HSE06 predicts that FeSi-type PtAl (uniaxially strained by +2.4% along [111]) has a lowest zone-centre optic mode frequency (negative when imaginary) of 92.26 cm^-1.
HSEsol+SOC gives HfPtPd2 (space group P4/mmm, No. 123) a lowest zone-centre optic mode frequency (negative when imaginary) of 108.7 cm^-1.
HISS gives NaAgCdSiTe4 (space group I-4, No. 82) (fixed NaAgZnSiTe4 cell) a lowest zone-centre optic mode frequency (negative when imaginary) of 13.25 cm^-1.
PBEsol gives Sc2Sn2O7 (space group C2/m, No. 12) a lowest zone-centre optic mode frequency (negative when imaginary) of -85.03 cm^-1.
SevenNet-0+D3(BJ) (machine-learned potential) predicts that YSc3In2N6 (space group P2/m) has a lowest zone-centre optic mode frequency (negative when imaginary) of 117.7 cm^-1.
PET-OMAD-S (machine-learned potential) gives TlPbTeI (space group R3m) a lowest zone-centre optic mode frequency (negative when imaginary) of 44.06 cm^-1.
r2SCAN gives Rb4HCl3 (space group Cmmm, No. 65) (under 8 GPa) a lowest zone-centre optic mode frequency (negative when imaginary) of -28.58 cm^-1, a relative permittivity ε_r (electronic contribution, averaged over directions) of 2.624 and a zero-frequency electronic refractive index (directional average) of 1.620.
r2SCAN gives ordered Ga0.75Al0.25As0.5Sb0.5 (space group R3m, No. 160) a lowest zone-centre optic mode frequency (negative when imaginary) of 42.17 cm^-1.
r2SCAN gives ordered Hf0.5Ti1.5SiC3 (space group P3m1, No. 156) a lowest zone-centre optic mode frequency (negative when imaginary) of 38.62 cm^-1, a direction-averaged lattice contribution to the thermal conductivity at room temperature of 45.33 W/(m K), a lattice thermal conductivity perpendicular to the c axis at room temperature of 65.28 W/(m K) and an average κ_L at room temperature (isotopically pure) of 48.65 W/(m K).
r2SCAN gives Zr2AuZn (space group Cmmm) a lowest zone-centre optic mode frequency (negative when imaginary) of 75.36 cm^-1.
HSE06 predicts that Ba3In2Zn (space group P4/mmm, No. 123) has a lowest zone-centre optic mode frequency (negative when imaginary) of 45.79 cm^-1.
PBEsol predicts that LiNbO3-type ZnSnO3 (space group R3c) (+2% biaxial strain in the (11-20) plane) has a lowest zone-centre optic mode frequency (negative when imaginary) of 99.94 cm^-1.
MACE-MPA-0 (machine-learned potential) gives MgYNO (space group P4/mmm, No. 123) a lowest zone-centre optic mode frequency (negative when imaginary) of -112.1 cm^-1.
r2SCAN gives Sc2Zn (space group Cmcm, No. 63) a lowest zone-centre optic mode frequency (negative when imaginary) of 47.82 cm^-1.
r2SCAN predicts that wurtzite aluminum arsenide (space group P63mc, No. 186) (uniaxially strained by +2.4% along [0001]) has a lowest zone-centre optic mode frequency (negative when imaginary) of 79.65 cm^-1, a direction-averaged lattice contribution to the thermal conductivity at room temperature of 85.34 W/(m K), a lattice thermal conductivity perpendicular to the c axis at room temperature of 85.98 W/(m K), a c-axis phonon thermal conductivity κ_ph at room temperature of 84.06 W/(m K) and an average κ_L at room temperature (isotopically pure) of 85.34 W/(m K). Measurements on unstrained AlAs (zincblende, F-43m) find a thermal conductivity of 91 W/(m K) (298 K) and a thermal conductivity of 0.91 W/(cm K), or 91 W/(m K) (300 K).
PBEsol predicts that cesium iodate (CsIO3) (space group R3m, No. 160) has a lowest zone-centre optic mode frequency (negative when imaginary) of 81.14 cm^-1, a direction-averaged lattice contribution to the thermal conductivity at room temperature of 1.152 W/(m K), a lattice thermal conductivity perpendicular to the c axis at room temperature of 1.206 W/(m K), a c-axis phonon thermal conductivity κ_ph at room temperature of 1.042 W/(m K) and an average κ_L at room temperature (isotopically pure) of 1.154 W/(m K).
r2SCAN gives CsRb2AsF6 (space group R3) a lowest zone-centre optic mode frequency (negative when imaginary) of 59.71 cm^-1.
r2SCAN gives FrFeF6 (space group R-3m, No. 166) a lowest zone-centre optic mode frequency (negative when imaginary) of -36.17 cm^-1.
PET-OMAD-S (machine-learned potential) gives Ca2PbTe3 (space group P-3m1) a lowest zone-centre optic mode frequency (negative when imaginary) of 48.98 cm^-1, a direction-averaged lattice contribution to the thermal conductivity at room temperature of 1.834 W/(m K), a lattice thermal conductivity perpendicular to the c axis at room temperature of 1.951 W/(m K), a c-axis phonon thermal conductivity κ_ph at room temperature of 1.601 W/(m K) and an average κ_L at room temperature (isotopically pure) of 1.851 W/(m K).
optB88-vdW gives SrNi2As2 (space group I4/mmm) (-1.5% biaxial strain in the (100) plane) a lowest zone-centre optic mode frequency (negative when imaginary) of -80.38 cm^-1.
r2SCAN gives BeZn4Se3Te2 (space group Imm2, No. 44) (uniaxially strained by -0.5% along [010]) a lowest zone-centre optic mode frequency (negative when imaginary) of 47.46 cm^-1, a relative permittivity ε_r (electronic contribution, averaged over directions) of 6.856 and a zero-frequency electronic refractive index (directional average) of 2.618.
PET-OMat-S (machine-learned potential) gives ScSbNi2O6 (space group R3, No. 146) (remark: not the ground state) a lowest zone-centre optic mode frequency (negative when imaginary) of 166.5 cm^-1.
MACE-MPA-0 (machine-learned potential) predicts that ordered Ba0.5Sr0.5Ir2Ge2 (space group Cmmm, No. 65) has a lowest zone-centre optic mode frequency (negative when imaginary) of 70.49 cm^-1.
PET-OMat-S (machine-learned potential) predicts that Ag2ZnGeSe2Te2 (space group C2, No. 5) has a lowest zone-centre optic mode frequency (negative when imaginary) of 32.00 cm^-1.